Calculated properties

Compound, Space group, Method, Remark, Result
rhombohedral Zn2SiO4, "R-3, no. 148", DFT (r2SCAN), -, "cell volume (hexagonal axes, Z = 18) 1564 Å³; volume per atom 12.41 Å³"
tetragonal LiScO2, "I4_1/amd, no. 141", BLYP, -, volume of the unit cell 172.4 Å³; number of formula units Z 4; volume per atom 10.78 Å³
tetragonal Rh2ZrSn, "I4/mmm, no. 139", DFT (r2SCAN), -, unit-cell volume (8 atoms) 135.4 Å³
tetragonal Cs4RbAuO2Se, "P4/mmm, no. 123", DFT (PBEsol), -, unit-cell volume 318.5 Å³; number of atoms in the cell 9; volume per atom 35.39 Å³
monoclinic C26H12Br4FeO2S12, "C2/c, no. 15", r2SCAN+D3(BJ), -, unit cell volume 3431 Å³; number of formula units Z 4; volume per atom 15.05 Å³
monoclinic SrSnS2, "Cm, no. 8", PET-OMAD-S (machine-learned potential), -, cell volume V 204.5 Å³; number of atoms in the cell 8
orthorhombic Nb2P5, "Pnma, no. 62", DFT (PBE), -, volume of the conventional unit cell (28 atoms) 448.0 Å³
LiNbO3-type MgSiO3, -, MACE-MPA-0 (machine-learned potential), -, cell volume (hexagonal axes) 259.5 Å³; number of atoms in the cell 30
monoclinic Nb2SnO6, "C2/c, no. 15", DFT (r2SCAN), -, unit cell volume (Z = 4) 469.0 Å³
orthorhombic AgAlSnSe4, "Imma, no. 74", SevenNet-0 (machine-learned potential), -, unit-cell volume 693.8 Å³; number of atoms in the cell 28; volume per atom 24.78 Å³
Lu2Pd2Ge, Immm, MACE-MPA-0 (machine-learned potential), -, unit cell volume 198.4 Å³; number of atoms in the cell 10
ZnCdSn2O6, R3, MACE-MPA-0 (machine-learned potential), -, "volume of the conventional unit cell (hexagonal axes, 30 atoms) 369.3 Å³; volume per atom 12.31 Å³"
hexagonal Laves phase ScOs2, -, r2SCAN0, -, conventional cell volume 196.3 Å³; number of formula units Z 4
cubic MnFeCo6, "Fm-3m, no. 225", DFT (PBE), -, unit-cell volume (Z = 4) 355.8 Å³
orthorhombic PbSbO2I, "Cmcm, no. 63", DFT (PBEsol), -, volume of the conventional unit cell (Z = 4) 426.2 Å³
AlB2-type ThAl2, -, MACE-MPA-0 (machine-learned potential), -, volume of the unit cell (Z = 1) 69.83 Å³; volume per atom 23.28 Å³
monoclinic CsNpSnSe3, "P2_1/m, no. 11", r2SCAN+rVV10, -, unit cell volume 426.8 Å³; number of atoms in the cell 12; volume per atom 35.57 Å³
TiTaSi4, F222, MACE-MPA-0 (machine-learned potential), -, volume of the conventional unit cell 344.7 Å³; number of atoms in the cell 24
orthorhombic MoSO6, "Pmn2_1, no. 31", DFT-LDA, -, volume of the conventional unit cell (16 atoms) 202.4 Å³; volume per atom 12.65 Å³
tetragonal CsHBr2, "I4/mcm, no. 140", WC, -, unit cell volume 531.4 Å³; number of atoms in the cell 16
monoclinic TaNb3As2N2, "Cm, no. 8", MACE-MPA-0 (machine-learned potential), doubtful: it relaxed to a cell whose proportions differ from the given one's by over 8%, conventional cell volume 230.1 Å³; number of formula units Z 2
trigonal Rh2Ga2Sn, "P-3m1, no. 164", MS-PBEl, -, unit-cell volume (5 atoms) 84.83 Å³
orthorhombic Hf4Bi5Sb3, "Fmm2, no. 42", DFT (PBEsol), -, unit cell volume (48 atoms) 1211 Å³; volume per atom 25.22 Å³
triclinic Co3TeI7, "P1, no. 1", r2SCAN+U+rVV10, -, unit cell volume (11 atoms) 406.5 Å³
triclinic TiW2O7, "P-1, no. 2", r2SCAN+U+rVV10, -, volume of the unit cell (Z = 2) 223.4 Å³
tetragonal Ba2PH, "P4/nmm, no. 129", PET-OMat-S (machine-learned potential), -, cell volume (8 atoms) 226.3 Å³
Ta2PtBe2, P4/mbm, DFT (r2SCAN), -, unit-cell volume (Z = 2) 131.7 Å³
trigonal ZrCu2P2, "P-3m1, no. 164", DFT (r2SCAN), -, unit cell volume 77.00 Å³; number of formula units Z 1; volume per atom 15.40 Å³
tetragonal Y4Al2O, "I4/mmm, no. 139", DFT (r2SCAN), -, unit cell volume 337.5 Å³; number of atoms in the cell 14
Li5Cd2Bi5, P4mm, r2SCAN+rVV10, -, unit cell volume 280.3 Å³; number of formula units Z 1
tetragonal La2BiAlO6, "P4/mmm, no. 123", PET-OMat-S (machine-learned potential), -, volume of the conventional unit cell (Z = 1) 144.9 Å³
rhombohedral ScTaC2, "R3m, no. 160", DFT (r2SCAN), -, "unit cell volume (hexagonal axes, Z = 3) 147.3 Å³"